[DFT (PBEsol)] Co4SiGe in Pmc21: cell volume V = 128.0 Å³, number of formula units Z = 2
[r²SCAN+rVV10] TlAgHg2S4 in Pmn21: cell volume V (16 atoms) = 407.4 Å³